r2SCAN+rVV10 predicts that EuNb₆Cl₁₈ (R3̄, No. 148) has a Nb-site Vzz of -10.4 ×10²¹ V/m², a (Vxx − Vyy)/Vzz at the Nb site of 0.01, a size of the Nb NMR quadrupolar coupling CQ of 80.3 MHz and a Nb NQR frequency ν_NQR (highest line) of 13.4 MHz.

r2SCAN+rVV10 gives HS₂IO₈ (P2₁/c, No. 14) a H-site Vzz of 2.60 ×10²¹ V/m², a (Vxx − Vyy)/Vzz at the H site of 0.15, a size of the H NMR quadrupolar coupling CQ of 0.180 MHz, a H NQR frequency ν_NQR (highest line) of 0.141 MHz, an I-site Vzz of -214 ×10²¹ V/m² and a (Vxx − Vyy)/Vzz at the I site of 0.11.

r²SCAN predicts that Na₂Li₈U₁₁W₂O₄₄ (P1̄, No. 2) has a Na-site Vzz of -0.83 ×10²¹ V/m², a (Vxx − Vyy)/Vzz at the Na site of 0.34, a size of the Na NMR quadrupolar coupling CQ of 2.08 MHz, a Na NQR frequency ν_NQR (highest line) of 1.06 MHz, a W-site Vzz of 42.6 ×10²¹ V/m² and a (Vxx − Vyy)/Vzz at the W site of 0.25.

r²SCAN predicts that Cu₇Zn₄Al (P1̄, No. 2) has an Al-site Vzz of -0.51 ×10²¹ V/m², a (Vxx − Vyy)/Vzz at the Al site of 0.97, a size of the Al NMR quadrupolar coupling CQ of 1.79 MHz and an Al NQR frequency ν_NQR (highest line) of 0.477 MHz.

r2SCAN+U+rVV10 predicts that GdCrI6 (C2) has a Gd-site Vzz of 3.04 ×10²¹ V/m², a (Vxx − Vyy)/Vzz at the Gd site of 0.39, a size of the Gd NMR quadrupolar coupling CQ of 93.4 MHz, a Gd NQR frequency ν_NQR (highest line) of 47.9 MHz, a Cr-site Vzz of -0.57 ×10²¹ V/m² and a (Vxx − Vyy)/Vzz at the Cr site of 0.38.

r²SCAN gives V₂Ru₃Rh₃ (Pmmm, No. 47) a V-site Vzz of 0.42 ×10²¹ V/m², a (Vxx − Vyy)/Vzz at the V site of 0.93, a size of the V NMR quadrupolar coupling CQ of 0.527 MHz and a V NQR frequency ν_NQR (highest line) of 0.103 MHz.

r2SCAN+rVV10 predicts that CdSn₃I₆Br₂ (C2/m, No. 12) has a Cd-site Vzz of -1.85 ×10²¹ V/m², a (Vxx − Vyy)/Vzz at the Cd site of 0.41, a Br-site Vzz of -20.2 ×10²¹ V/m², a (Vxx − Vyy)/Vzz at the Br site of 0.81, a size of the Br NMR quadrupolar coupling CQ of 151 MHz and a Br NQR frequency ν_NQR (highest line) of 83.2 MHz.

r²SCAN predicts that TaH (Cccm) has a Ta-site Vzz of 4.67 ×10²¹ V/m², a (Vxx − Vyy)/Vzz at the Ta site of 0.43, a size of the Ta NMR quadrupolar coupling CQ of 358 MHz, a Ta NQR frequency ν_NQR (highest line) of 75.3 MHz, a H-site Vzz of -0.40 ×10²¹ V/m² and a (Vxx − Vyy)/Vzz at the H site of 0.20.

r²SCAN predicts that Ni7InP2 (I4/mmm) has an In-site Vzz of -1.18 ×10²¹ V/m², a (Vxx − Vyy)/Vzz at the In site of 0.00, a size of the In NMR quadrupolar coupling CQ of 22.0 MHz, an In NQR frequency ν_NQR (highest line) of 3.67 MHz, a P-site Vzz of 0.79 ×10²¹ V/m² and a (Vxx − Vyy)/Vzz at the P site of 0.00.

r²SCAN predicts that BiInF₄ (I4₁/amd, No. 141) has a Bi-site Vzz of 1.14 ×10²¹ V/m², a (Vxx − Vyy)/Vzz at the Bi site of 0.00, a size of the Bi NMR quadrupolar coupling CQ of 11.6 MHz, a Bi NQR frequency ν_NQR (highest line) of 1.94 MHz, an In-site Vzz of 1.62 ×10²¹ V/m² and a (Vxx − Vyy)/Vzz at the In site of 0.00.

r²SCAN gives Ba2CaPt (Pnna) a Ba-site Vzz of 5.09 ×10²¹ V/m², a (Vxx − Vyy)/Vzz at the Ba site of 0.39, a size of the Ba NMR quadrupolar coupling CQ of 29.1 MHz, a Ba NQR frequency ν_NQR (highest line) of 14.9 MHz, a Ca-site Vzz of -3.57 ×10²¹ V/m² and a (Vxx − Vyy)/Vzz at the Ca site of 0.14.

r2SCAN+rVV10 predicts that K₅BrCl₄ (C2/m, No. 12) has a Br-site Vzz of 0.96 ×10²¹ V/m², a (Vxx − Vyy)/Vzz at the Br site of 0.80, a size of the Br NMR quadrupolar coupling CQ of 7.16 MHz and a Br NQR frequency ν_NQR (highest line) of 3.94 MHz.

r²SCAN gives SnP₂ (Cmmm, No. 65) a Sn-site Vzz of -12.1 ×10²¹ V/m², a (Vxx − Vyy)/Vzz at the Sn site of 0.17, a P-site Vzz of -4.15 ×10²¹ V/m² and a (Vxx − Vyy)/Vzz at the P site of 0.93.

r²SCAN predicts that TiRuP (P6̄2m, No. 189) has a Ti-site Vzz of -2.17 ×10²¹ V/m², a (Vxx − Vyy)/Vzz at the Ti site of 0.53, a size of the Ti NMR quadrupolar coupling CQ of 13.0 MHz, a Ti NQR frequency ν_NQR (highest line) of 2.70 MHz, a Ru-site Vzz of -2.72 ×10²¹ V/m² and a (Vxx − Vyy)/Vzz at the Ru site of 0.69.

r2SCAN+rVV10 predicts that La₆ScSe₈ (Fm3̄m, No. 225) has a La-site Vzz of 3.08 ×10²¹ V/m², a (Vxx − Vyy)/Vzz at the La site of 0.47, a size of the La NMR quadrupolar coupling CQ of 15.4 MHz, a La NQR frequency ν_NQR (highest line) of 3.21 MHz and a Sc-site Vzz of 0.00 ×10²¹ V/m².

r2SCAN+U predicts that Li₂TlMnCl₈ (P1̄, No. 2) has a Li-site Vzz of 0.043 ×10²¹ V/m², a (Vxx − Vyy)/Vzz at the Li site of 0.69, a size of the Li NMR quadrupolar coupling CQ of 0.042 MHz, a Li NQR frequency ν_NQR (highest line) of 0.022 MHz, a Tl-site Vzz of 22.2 ×10²¹ V/m² and a (Vxx − Vyy)/Vzz at the Tl site of 0.76.

r2SCAN+rVV10 gives C₁₆H₁₅FN₂Pd (C2/c, No. 15) a N-site Vzz of -4.96 ×10²¹ V/m², a (Vxx − Vyy)/Vzz at the N site of 0.17, a size of the N NMR quadrupolar coupling CQ of 2.45 MHz, a N NQR frequency ν_NQR (highest line) of 1.94 MHz, a F-site Vzz of 9.05 ×10²¹ V/m² and a (Vxx − Vyy)/Vzz at the F site of 0.18.

r²SCAN gives TbNiC₂ (Amm2, No. 38) a Ni-site Vzz of -0.97 ×10²¹ V/m², a (Vxx − Vyy)/Vzz at the Ni site of 0.98, a size of the Ni NMR quadrupolar coupling CQ of 3.79 MHz, a Ni NQR frequency ν_NQR (highest line) of 2.18 MHz, a C-site Vzz of -2.89 ×10²¹ V/m² and a (Vxx − Vyy)/Vzz at the C site of 0.28.

r²SCAN gives Sc₄Co₂CuZn (R3̄m, No. 166) a Co-site Vzz of 0.10 ×10²¹ V/m², a (Vxx − Vyy)/Vzz at the Co site of 0.00, a size of the Co NMR quadrupolar coupling CQ of 1.05 MHz, a Co NQR frequency ν_NQR (highest line) of 0.224 MHz, a Cu-site Vzz of 0.16 ×10²¹ V/m² and a (Vxx − Vyy)/Vzz at the Cu site of 0.00.

r²SCAN gives Lu₃Mg₂CrS₈ (R3̄m, No. 166) a Lu-site Vzz of 5.48 ×10²¹ V/m², a (Vxx − Vyy)/Vzz at the Lu site of 0.32, a size of the Lu NMR quadrupolar coupling CQ of 462 MHz, a Lu NQR frequency ν_NQR (highest line) of 98.0 MHz, a Mg-site Vzz of 0.092 ×10²¹ V/m² and a (Vxx − Vyy)/Vzz at the Mg site of 0.00.

r2SCAN+rVV10 gives PtTeCl (P4₂/mmc, No. 131) a Te-site Vzz of 4.51 ×10²¹ V/m², a (Vxx − Vyy)/Vzz at the Te site of 0.75, a Cl-site Vzz of -16.2 ×10²¹ V/m², a (Vxx − Vyy)/Vzz at the Cl site of 0.46, a size of the Cl NMR quadrupolar coupling CQ of 32.0 MHz and a Cl NQR frequency ν_NQR (highest line) of 16.6 MHz.

r2SCAN+rVV10 gives CsAuSe₂ (Cmcm, No. 63) a Cs-site Vzz of -6.99 ×10²¹ V/m², a (Vxx − Vyy)/Vzz at the Cs site of 0.76, a size of the Cs NMR quadrupolar coupling CQ of 0.580 MHz, a Cs NQR frequency ν_NQR (highest line) of 0.117 MHz, a Se-site Vzz of -38.9 ×10²¹ V/m² and a (Vxx − Vyy)/Vzz at the Se site of 0.11.

r2SCAN+rVV10 predicts that C12H12CoN10O2 (Aea2) has a Co-site Vzz of -17.1 ×10²¹ V/m², a (Vxx − Vyy)/Vzz at the Co site of 0.43, a size of the Co NMR quadrupolar coupling CQ of 174 MHz and a Co NQR frequency ν_NQR (highest line) of 36.5 MHz.

r²SCAN gives Ca₂Cu₂Ga (Immm, No. 71) a Ca-site Vzz of -1.25 ×10²¹ V/m², a (Vxx − Vyy)/Vzz at the Ca site of 0.75, a size of the Ca NMR quadrupolar coupling CQ of 1.23 MHz, a Ca NQR frequency ν_NQR (highest line) of 0.248 MHz, a Cu-site Vzz of 6.54 ×10²¹ V/m² and a (Vxx − Vyy)/Vzz at the Cu site of 0.21.

r²SCAN predicts that Ca₂CuAg₃ (Fmmm, No. 69) has a Cu-site Vzz of 3.50 ×10²¹ V/m², a (Vxx − Vyy)/Vzz at the Cu site of 0.00, a size of the Cu NMR quadrupolar coupling CQ of 18.6 MHz and a Cu NQR frequency ν_NQR (highest line) of 9.30 MHz.

r²SCAN gives Fe2Ni6Pt (C2/m) a Fe-site Vzz of 0.73 ×10²¹ V/m².

r²SCAN predicts that pyrochlore samarium zirconate has a Zr-site Vzz of 14.8 ×10²¹ V/m², a (Vxx − Vyy)/Vzz at the Zr site of 0.00, a size of the Zr NMR quadrupolar coupling CQ of 63.0 MHz and a Zr NQR frequency ν_NQR (highest line) of 18.9 MHz.

r2SCAN+rVV10 gives Ag₃BO₃ (silver orthoborate) (P6₃/mmc, No. 194) an O-site Vzz of 4.95 ×10²¹ V/m², a (Vxx − Vyy)/Vzz at the O site of 0.18, a size of the O NMR quadrupolar coupling CQ of 3.07 MHz and an O NQR frequency ν_NQR (highest line) of 0.914 MHz.

r²SCAN gives Y₃Au₄Ge₂Si₂ (Immm, No. 71) a Ge-site Vzz of -8.25 ×10²¹ V/m², a (Vxx − Vyy)/Vzz at the Ge site of 0.47, a size of the Ge NMR quadrupolar coupling CQ of 39.1 MHz, a Ge NQR frequency ν_NQR (highest line) of 6.40 MHz, a Si-site Vzz of -2.63 ×10²¹ V/m² and a (Vxx − Vyy)/Vzz at the Si site of 0.97.

r²SCAN gives Ti2Co3Si (P63/mmc) a Ti-site Vzz of 0.30 ×10²¹ V/m², a (Vxx − Vyy)/Vzz at the Ti site of 0.00, a size of the Ti NMR quadrupolar coupling CQ of 1.78 MHz, a Ti NQR frequency ν_NQR (highest line) of 0.381 MHz, a Co-site Vzz of 2.65 ×10²¹ V/m² and a (Vxx − Vyy)/Vzz at the Co site of 0.73.

r²SCAN predicts that YScZn₄ (P6/mmm, No. 191) has an Y-site Vzz of -5.41 ×10²¹ V/m², a (Vxx − Vyy)/Vzz at the Y site of 0.00, a Sc-site Vzz of -0.63 ×10²¹ V/m², a (Vxx − Vyy)/Vzz at the Sc site of 0.00, a size of the Sc NMR quadrupolar coupling CQ of 3.33 MHz and a Sc NQR frequency ν_NQR (highest line) of 0.714 MHz.

r²SCAN predicts that Pd₂Au₅In₄ (P2/m, No. 10) has a Pd-site Vzz of 2.38 ×10²¹ V/m², a (Vxx − Vyy)/Vzz at the Pd site of 0.49, a size of the Pd NMR quadrupolar coupling CQ of 38.0 MHz and a Pd NQR frequency ν_NQR (highest line) of 10.9 MHz.